DFT results

Sc4CoRh2 (space group R-3m) / DFT-r2SCAN / elastic constant C11: 153 GPa / elastic constant C12: 72.5 GPa / elastic constant C13: 83.9 GPa / elastic constant C33: 136 GPa / elastic constant C44: 51.5 GPa / elastic constant C14: 18.5 GPa
barium hexagallate (space group P6_3mc) / DFT-r2SCAN / largest linear electro-optic coefficient: 1.79 pm/V / maximum electro-optic figure of merit n³r: 13.7 pm/V / largest electro-optic n³r normalised to the permittivity along the field: 0.89 pm/V
YNbCo (space group Pbcm) / DFT-r2SCAN / largest atomic magnetic moment: 0.95 μB / magnetic polarization J: 0.00 T / absolute value of the spin polarization at EF: 0.00 % / FM stabilisation energy against the most favourable competing order: -15 meV per magnetic atom
Ba3AlSn3 (space group C2/m) / DFT-r2SCAN / B0: 31 GPa